Computed values

Task: estimate the rev-vdW-DF2 result for the (0001) surface of Au2Sn3 [P63/mmc] (6.6 Å film).
Answer: average DOS within approximately ±0.2 eV of the Fermi level 0.562 states/eV per atom

Q: What does vdW-DF-cx give for Sc6Si2BC [#12]?
A: The average DOS within approximately ±0.2 eV of the Fermi level is 0.823 states/eV per atom.

Q: What does r2SCAN give for YFeGa [P4/nmm] (+1% biaxial strain in the (110) plane)?
A: The average DOS within approximately ±0.2 eV of the Fermi level is 0.575 states/eV per atom, the total energy per atom referenced to zero strain is 1.916 meV atom⁻¹ and the average in-plane normal stress (+ tensile, − compressive) is 1.768 GPa.

Q: What does PBEsol give for Cd5Cu [#65] (remark: doubtful: the k-mesh, or the interpolation on it, may be too coarse)?
A: The average DOS within approximately ±0.2 eV of the Fermi level is 0.351 states/eV per atom.

Q: What does MS0 give for CaLa2Se3 [#164]?
A: The average DOS within approximately ±0.2 eV of the Fermi level is 0.362 states/eV per atom.

Q: What does AM05 give for Ta2WNbP4 [P-6m2]?
A: The average DOS within approximately ±0.2 eV of the Fermi level is 0.316 states/eV per atom.

Q: What does r²SCAN+SOC give for BaZn2AlSn [#107]?
A: The average DOS within approximately ±0.2 eV of the Fermi level is 0.330 states/eV per atom.

Q: What does HSE12s give for the (001) surface of Ti4In2C [#141] (t_film = 19.1 Å)?
A: The average DOS within approximately ±0.2 eV of the Fermi level is 0.733 states/eV per atom.

Task: estimate the HSE06 result for a two-dimensional crystal of HfZrTaS6 (+1.2% in-plane biaxial strain).
Answer: average DOS within approximately ±0.2 eV of the Fermi level 0.222 states/eV per atom

Q: What does r²SCAN+SOC give for the (001) surface of CaIrGa4 [Pmma] (20.7 Å film)?
A: The average DOS within approximately ±0.2 eV of the Fermi level is 0.335 states/eV per atom.

Task: estimate the TPSS result for MoWGe4 [Cmmm] (at 12 GPa).
Answer: average DOS within approximately ±0.2 eV of the Fermi level 0.188 states/eV per atom

Task: estimate the HSE06 result for Pd3Cu3Sn2 [#47].
Answer: average DOS within approximately ±0.2 eV of the Fermi level 0.340 states/eV per atom